DFT results

Hf4AuGeN2 (P-6m2) by r²SCAN -> L* value 78, color coordinate a* 5, CIE 1976 b* coordinate -2, C* (CIELAB color) 5